- 8-MnP4: DFT (r2SCAN) unit-cell volume 1154 Å³, number of atoms in the cell 80
- monoclinic MoO2I2 [C2/c]: r2SCAN+D4 unit-cell volume 501.8 Å³, number of formula units Z 4
- orthorhombic MgPd2As [Pnma]: DFT (r2SCAN) unit-cell volume (Z = 4) 266.4 Å³, volume per atom 16.65 Å³
- orthorhombic Rh2Si [Pnma]: DFT (r2SCAN) unit-cell volume 157.6 Å³, number of formula units Z 4
- tetragonal BiTeO [I4/mmm]: hybrid DFT (HSE06) unit-cell volume (Z = 4) 281.6 Å³, volume per atom 23.46 Å³
- Sb(BF4)F4 [Cmcm]: r2SCAN+rVV10 unit-cell volume (40 atoms) 513.2 Å³
- hexagonal LuCl3 [P63/mmc]: rev-vdW-DF2 unit-cell volume (Z = 2) 249.7 Å³
- rock-salt GaN [Fm-3m]: hybrid DFT (HSE06) unit-cell volume 74.57 Å³, number of atoms in the cell 8, volume per atom 9.321 Å³
- tetragonal Rb3Na2Br5 [I4/mmm]: DFT (r2SCAN) unit-cell volume 726.2 Å³, number of formula units Z 2
- tetragonal IrCo8 [I4/mmm]: PET-OMat-S (machine-learned potential) unit-cell volume 204.1 Å³, number of atoms in the cell 18, volume per atom 11.34 Å³
- orthorhombic GaB3P2Sb2 [Amm2]: r2SCAN+SOC unit-cell volume (Z = 2) 269.0 Å³
- tetragonal K2AlInTe4 [I-42m]: DFT (r2SCAN) unit-cell volume 545.2 Å³, number of formula units Z 2
- tetragonal HfF4 [P4/nbm]: r2SCAN+rVV10 unit-cell volume (10 atoms) 119.7 Å³
- monoclinic CaMnAlF7 [P2/m]: r2SCAN+U unit-cell volume (10 atoms) 143.1 Å³
- orthorhombic Ca3MgOF6 [Pmn21]: DFT (LDA) unit-cell volume 285.2 Å³, number of atoms in the cell 22
- tetragonal MgZr4Co5 [P4/mmm]: DFT (PBEsol) unit-cell volume 151.8 Å³, number of atoms in the cell 10
- orthorhombic Ba6Ni3O10 [Immm]: DFT (r2SCAN) unit-cell volume 609.5 Å³, number of atoms in the cell 38
- β-pyrochlore CsOs2O6: LAK unit-cell volume 1074 Å³, number of formula units Z 8
- Tl2HgSnTe4 [I-42m]: r2SCAN+rVV10 unit-cell volume (16 atoms) 520.8 Å³
- rhombohedral In2Ga3N4Sb [R3m]: PET-MAD-S 1.6 (machine-learned potential) unit-cell volume (hexagonal axes) 497.8 Å³, number of formula units Z 3
- trigonal YNiBO4 [P-3m1]: r2SCAN+U unit-cell volume 138.7 Å³, number of formula units Z 2, volume per atom 9.910 Å³
- monoclinic Sr2PdAg [P21/m]: DFT (r2SCAN) unit-cell volume (8 atoms) 234.2 Å³
- rhombohedral CdTi2Si [R-3m]: PET-OMAD-S (machine-learned potential) unit-cell volume (hexagonal axes, Z = 3) 216.4 Å³
- Ba3MgTa2O9 [P-3m1]: vdW-DF3-opt2 unit-cell volume 205.1 Å³, number of atoms in the cell 15, volume per atom 13.67 Å³